Simulation summary

HSE06 run on columbite Nb₂CaO₆ finished: net magnetic moment μ = 0.0 Bohr magnetons per atom
r2SCAN run on Zr2IrCu (space group Fm-3m) finished: interband part of Im ε(ω) at a photon energy of 3 eV = 7.9, interband part of Im ε(ω) at a photon energy of 5 eV = 15
r2SCAN run on LaSbO₄ (space group I4₁/a, no. 88) finished: lowest optical phonon frequency at Γ (imaginary shown as negative) = 85.10 cm-1, one-third of the trace of the high-frequency dielectric tensor = 4.033, directionally averaged long-wavelength refractive index = 2.008, refractive index difference ne − no = -0.021
MACE-MPA-0 (machine-learned potential) run on AuBa₂P (space group R3m, no. 160) finished: VRH shear modulus G = 8.77 GPa, Hill-averaged Young's modulus = 23.70 GPa, total-energy difference E − E_Fm3̄m = 3.82 meV atom⁻¹, νH = 0.352, aggregate compressional wave velocity VP = 2.611 km s⁻¹, speed of sound (shear waves, polycrystal) = 1.249 km s⁻¹
B1WC run on ZnCd₂O₃ (space group Cc, no. 9) finished: calculated minimum vertical band gap = 1.032 eV
HSE06+D3 run on S (space group P2₁/c, no. 14), -3.6% uniaxial strain along [001] finished: d_max from S to its first coordination shell = 2.053 Å, average transverse strain = 0.704 %
HSE06+SOC run on Ag5AsSe4 (space group P1) finished: intrinsic S at T = 900 K (DOS scattering model) = -656 μV K⁻¹
r²SCAN+U+rVV10 run on Cs2NiO2 (space group I4/mmm) finished: formation energy = -1.3 eV atom⁻¹